Task: estimate the SevenNet-0 (machine-learned potential) result for Si2CGe (Pm) (remark: doubtful: it relaxed to a cell whose proportions differ from the given one's by over 8%).
Answer: unit-cell volume 123.2 Å³ and number of formula units Z 2

Q: What does DFT-PBEsol give for tetragonal Pb₂AlNbO₆ (P4/mmm, No. 123)?
A: The unit-cell volume (10 atoms) is 121.4 Å³.

Q: What does DFT (r2SCAN) give for rhombohedral Fe₂Co₂Pt (R3m, No. 160)?
A: The unit-cell volume (hexagonal axes) is 187.3 Å³, the number of atoms in the cell is 15 and the volume per atom is 12.49 Å³.

Task: estimate the rev-vdW-DF2 result for cubic PtAg₃ (Pm3̄m, No. 221).
Answer: unit-cell volume (Z = 1) 67.37 Å³

Q: What does r2SCAN+D3(BJ) give for trigonal GaB₅N₃P₃ (P3m1, No. 156)?
A: The unit-cell volume (12 atoms) is 116.9 Å³ and the volume per atom is 9.742 Å³.

Task: estimate the DFT (r2SCAN) result for orthorhombic Ca₂ZrO₄ (Pbca, No. 61).
Answer: unit-cell volume (Z = 4) 389.5 Å³

Task: estimate the DFT-PBEsol result for LaPdGe2Si (I4mm).
Answer: unit-cell volume (Z = 2) 190.8 Å³

Q: What does DFT-PBE give for hexagonal FeTaN₂ (P6̄m2, No. 187)?
A: The unit-cell volume (4 atoms) is 41.12 Å³.

Task: estimate the AM05 result for rhombohedral NaRuF₆ (R3̄, No. 148).
Answer: unit-cell volume (hexagonal axes, 24 atoms) 367.9 Å³ and volume per atom 15.33 Å³

Task: estimate the CHGNet 0.3.0 (machine-learned potential) result for rhombohedral MgZnSSe (R3m, No. 160).
Answer: unit-cell volume (hexagonal axes, 24 atoms) 561.9 Å³

Task: estimate the PET-OMat-S (machine-learned potential) result for orthorhombic ZrNbSiGe (Pmm2, No. 25).
Answer: unit-cell volume (8 atoms) 141.9 Å³ and volume per atom 17.74 Å³

Task: estimate the DFT-PBEsol result for monoclinic MgCdS₂ (C2/m, No. 12).
Answer: unit-cell volume 191.1 Å³ and number of formula units Z 2

Q: What does r2SCAN+U+rVV10 give for cubic Fr₂KCrCl₆ (Fm3̄m, No. 225)?
A: The unit-cell volume (Z = 4) is 1201 Å³.

Task: estimate the r2SCAN+rVV10 result for orthorhombic Y₂Zn₃ (Cmcm, No. 63).
Answer: unit-cell volume 422.8 Å³, number of atoms in the cell 20 and volume per atom 21.14 Å³

Q: What does AM05 give for rhombohedral Ga₃PO₇ (R3m, No. 160)?
A: The unit-cell volume (hexagonal axes, 33 atoms) is 368.2 Å³.

Q: What does vdW-DF2 give for orthorhombic CuGe₂P₃ (Imm2, No. 44)?
A: The unit-cell volume (Z = 2) is 259.3 Å³.